1. C14 Laves phase BaMg2: DFT (r2SCAN) a-axis resistivity at 300 K 43 uOhm cm, ρc(300 K) 130 uOhm cm
2. hexagonal ZrPtGa [P-62c]: PBEsol with spin–orbit coupling a-axis resistivity at 300 K 450 uOhm cm, ρc(300 K) 76 uOhm cm
3. Ca2NiPt2 [Immm]: DFT (r2SCAN) a-axis resistivity at 300 K 13 uOhm cm, electrical resistivity along the b axis at 300 K 12 uOhm cm, ρc(300 K) 22 uOhm cm
4. orthorhombic ZrZn2Ge2 [Cmcm]: DFT (r2SCAN) a-axis resistivity at 300 K 28 uOhm cm, electrical resistivity along the b axis at 300 K 65 uOhm cm, ρc(300 K) 28 uOhm cm